Calculated properties

formula  space group  functional  remark  result
orthorhombic La2Fe2In  No. 71  DFT-r2SCAN  -  magnetic moment 0.00 μB/formula unit
KHf12B16Bi7  P3m1  r2SCAN+rVV10  the magnetic order is undecided  magnetic moment 0.99 μB per formula unit